- YCo3B2 (space group P6/mmm): DFT-r2SCAN magnetic moment per atom 0.00 Bohr magnetons per atom
- triclinic C16H20N4O4 (space group P-1): r2SCAN+rVV10 effective mass of electrons 6.00 m0
- tetragonal Pt4BeZn3 (space group P4/mmm): DFT-r2SCAN average energy of a set of vacancies 1.02 eV
- orthorhombic Ba2BiZnO5 (space group Cmc21): DFT-r2SCAN electron occupation of the 3d subshell per zinc atom 9.9, occupied Zn 3d band center relative to the Fermi level -5.83 eV, electron occupation of the 2p subshell per oxygen atom 5.2, occupied O 2p band center relative to the Fermi level -2.86 eV
- Cr2NiIr2 (space group C2/m): DFT-r2SCAN unscreened plasma frequency 3.00 eV, square root of the mean-square Fermi velocity 2.48 ×10⁵ m/s, product of resistivity and mean free path 14.9 ×10⁻¹⁶ Ω m², lowest free-carrier plasma energy 2.61 eV, maximum plasma frequency 3.34 eV, figure of merit ρλ along the optimal transport axis 12.0 ×10⁻¹⁶ Ω m²
- rhombohedral SrMn(SeO4)2 (space group R-3): r2SCAN+U E_above_hull 81 meV atom⁻¹, volumetric mass density 4.48 g cm⁻³
- ScMgZr2 (space group P4/mmm): DFT-r2SCAN CIE L* 82, a* -2, CIELAB b* 4, chroma C* 4
- rhombohedral Hf2Mn3Fe (space group R-3m), neutral V_{Fe} center, Fe-rich: DFT-r2SCAN unrelaxed defect formation energy 2.35 eV, total magnetic moment change ΔM 0.3 μB
- Ta3Nb2Ir (space group Cmmm): DFT-r2SCAN heat of formation -0.32 eV/atom
- Ni2ZnGa (space group P4/mmm): DFT-r2SCAN unscreened plasma frequency 6.49 eV, square root of the mean-square Fermi velocity 6.12 ×10⁵ m/s, product of resistivity and mean free path 7.39 ×10⁻¹⁶ Ω m², lowest free-carrier plasma energy 6.21 eV, maximum plasma frequency 6.62 eV, figure of merit ρλ along the optimal transport axis 7.24 ×10⁻¹⁶ Ω m²
- I4/mmm In(001) on top of P4/mmm FePt(101): r2SCAN+rVV10 work of separation 2.31 J m⁻², d_min (film–substrate) 2.66 Å, work function difference (In minus FePt) -0.799 eV
- tetragonal Cd4MnPd5 (space group P4/mmm): DFT-HSE06 (remark: not the ground state) heat of formation -0.60 eV/atom
- tetragonal FePt3 (space group I4/mmm): DFT-r2SCAN reflectivity (450 nm) 66 %, reflectivity (550 nm) 65 %, reflectivity (633 nm) 67 %, reflectivity (650 nm) 67 %
- monoclinic Hf3N4 (space group C2/m), -0.75% biaxial strain in the (001) plane: DFT-r2SCAN elastic strain energy 1.962 meV atom⁻¹, avg. in-plane stress (+ = tension) -3.228 GPa
- cubic K3MnO4 (space group P213): r2SCAN+U μ_Mn 1.54 μB
- monoclinic Tl2UCl6 (space group C2/m): r2SCAN+U conduction-band effective mass along b 16 m0, electron effective mass m* along a direction tilted 6° from the reciprocal axis a* 35 m0
- monoclinic KCuSe3 (space group C2/c): r2SCAN+rVV10 DOS(E_F) 0.20 per eV per atom
- monoclinic MoAs2S (space group C2/m): DFT-r2SCAN reflectivity (450 nm) 45 %, reflectivity (550 nm) 45 %, reflectivity (633 nm) 42 %, reflectivity (650 nm) 42 %
- trigonal CuGe3SbSe5 (space group P3m1): DFT-HSE06 heat of formation -0.17 eV/atom
- tetragonal Pb4MgS3Se2 (space group I4mm), on the lattice of Pb4CdS3Se2: DFT-r2SCAN lowest optical phonon frequency at Γ (imaginary shown as negative) -69.78 cm-1
- HfPdNiAl (space group P63mc), neutral Pd-on-Hf antisite, 32-atom cell, from the pure elements: r2SCAN+rVV10 formation energy 2.01 eV
- hexagonal YFeNi4 (space group P-6m2): DFT-r2SCAN μ_Y -0.11 μB, μ_Fe 2.96 μB
- monoclinic Y2Mo3O12 (space group C2/c): the study of doping limits (r2SCAN, against HSE06's band edges) E_CBM − E_pin for n-type doping 0.04 eV, p-type Fermi-level pinning energy above the valence-band maximum 2.44 eV
- rhombohedral CaMg2Cu9 (space group R-3m): DFT-r2SCAN imaginary part of the interband dielectric function at 0.5 eV 105, imaginary part of the interband dielectric function at 0.75 eV 69, imaginary part of the interband dielectric function at 1 eV 37, imaginary part of the interband dielectric function at 1.25 eV 17, imaginary part of the interband dielectric function at 1.5 eV 10, imaginary part of the interband dielectric function at 2 eV 8.2
- double perovskite Ca3WO6, La_{Ca} center, site 4e at 0.23 0.06 0.74: r2SCAN with HSE06 band edges (remark: further charges may be stable) PL FWHM (300 K, hole capture, initial charge 0) 0.66 eV
- monoclinic Y4SiAsSe2 (space group P2/m): DFT-r2SCAN bare Drude plasma energy 3.77 eV, minimum principal-axis bare plasma energy ħω_p,min 3.64 eV, lowest plasmon excitation energy 1.05 eV, transparency window width above the plasmon energy 0.00 eV, fraction of incident sunlight absorbed by an opaque specimen 63 %, visible light transmission (VLT) through a 10 nm film 47 %
- tetragonal Pb8Zr4Ti3GeO24 (space group I4mm): r2SCANh bandgap calculated with spin–orbit coupling (SOC) 3.19 eV, volumetric mass density 8.22 g cm⁻³, formation energy ΔE_cp relative to the most competing phases 47 meV atom⁻¹
- tetragonal MgZrSb (space group I4/mmm): DFT-r2SCAN imaginary part of the interband dielectric function at 3 eV 13, imaginary part of the interband dielectric function at 5 eV 12
- tetragonal Hf2O (space group P42/mnm): r2SCAN+SOC V/N 15.4 Å3/atom
- rhombohedral MnTi3S8 (space group R-3m): DFT-HSE06 calculated direct gap E_g^dir 0.40 eV
- Pbcn BiVO4(010) on a Pmc21 AlInN2(010) [wurtzite (10-10)] substrate: r2SCAN+rVV10 with HSE06 band edges hole barrier from BiVO4 into AlInN2 -1.53 eV
- triclinic Mo2(PO4)3 (space group P1): r2SCAN+U stiffness matrix element C45 -9.6 GPa, stiffness matrix element C46 8.4 GPa, stiffness matrix element C56 -7.1 GPa